{"formula": "TmAgH", "sg": "P4/mmm", "xc": "DFT-r2SCAN", "volume [Å³ per atom]": 15.3}
{"formula": "Nd2MgTi4O12", "sg": "Pm, monoclinic", "xc": "DFT-r2SCAN", "remark": "4f moments left out", "net magnetic moment [μB per atom]": 0.00}
{"formula": "NaCu3TiS4", "sg": "P-43m", "xc": "DFT-r2SCAN", "energy given off on taking up O2 [eV per molecule]": 5.51, "mass that the first step takes up as O2 [%]": 4.1}
{"formula": "AuAgIn", "sg": "F-43m", "xc": "DFT-PBE", "density of states within about 0.2 eV of the Fermi level [states/eV per atom]": 0.400, "mean Fermi velocity [10⁵ m/s]": 10.94}
{"formula": "HfZn2", "sg": "Fd-3m", "case": "on the lattice of HfW2", "xc": "PW91", "density of states within about 0.2 eV of the Fermi level [states/eV per atom]": 1.211}
{"formula": "W2Se3Te", "sg": "C2/m, monoclinic", "case": "2D sheet, 1L", "xc": "PBE+D3(BJ)", "cleavage energy [J/m²]": 0.58}
{"formula": "YIn2Cu3O6", "sg": "C2/m, monoclinic", "xc": "PBEsol+U", "remark": "doubtful: it includes the strain energy of another functional's geometry", "energy of mixing from YCuO2 and InCuO2 in the R-3m structure [meV/atom]": 22.71}
{"formula": "PbBi2O6 (11-22) surface", "sg": "P-31m, trigonal", "xc": "r2SCAN+rVV10", "surface semilocal ionisation energy [eV]": 6.25, "surface semilocal electron affinity [eV]": 5.54}
{"formula": "SeO2", "sg": "Pna21, orthorhombic", "xc": "r2SCAN+rVV10", "highest vibration at Γ, without the longitudinal shift [cm⁻¹]": 987, "strongest Raman line between 700 and 1400 cm⁻¹ [cm⁻¹]": 926, "scattering efficiency of the strongest Raman line between 700 and 1400 cm⁻¹ [10⁻⁹ per cm and steradian]": 915.8, "scattering efficiency of all the Raman lines between 700 and 1400 cm⁻¹, longitudinal ones aside [10⁻⁹ per cm and steradian]": 990.3, "share of the strongest Raman line between 700 and 1400 cm⁻¹ in the spectrum's area [%]": 36}
{"formula": "TiCoBe4", "sg": "Cmmm, orthorhombic", "xc": "DFT-r2SCAN", "density [g/cm³]": 4.03, "cohesive energy [eV/atom]": 4.31, "states at Fermi level [per eV per atom]": 0.49}
{"formula": "ScNbS2Se2", "sg": "C2/m, monoclinic", "case": "2D sheet, 1L", "xc": "PBE+D3(BJ)", "cleavage energy [J/m²]": 0.39}
{"formula": "BaGa2Ge2", "sg": "Cmcm, orthorhombic", "xc": "DFT-r2SCAN", "energy above competing phases [meV/atom]": 20, "states at Fermi level [per eV per atom]": 0.11}
{"formula": "NaZnGe", "sg": "P4/nmm, tetragonal", "xc": "DFT-PBEsol", "lowest optical phonon at the zone centre (negative if imaginary) [cm⁻¹]": 86.61, "resistivity from phonons at 300 K (in the basal plane) [μΩ cm]": 14.02, "resistivity from phonons at 300 K (along c) [μΩ cm]": 73.11, "electron-phonon coupling constant λ": 0.433, "electrons' mean free path at 300 K [nm]": 9.632}
{"formula": "AlMoO(PO4)2", "sg": "I4cm, tetragonal", "xc": "r2SCAN+U", "largest atomic moment [μB]": 0.43, "magnetisation [T]": 0.00, "lead of parallel spins over the best other order [meV per magnetic atom]": -1}
{"formula": "BaPd3As2", "sg": "P6/mmm, hexagonal", "xc": "DFT-r2SCAN", "volume [Å³ per atom]": 20.3}
{"formula": "kotoite-type Cd3(BO3)2", "xc": "DFT-r2SCAN", "density [g/cm³]": 5.83, "energy above competing phases [meV/atom]": -11, "cohesive energy [eV/atom]": 4.89}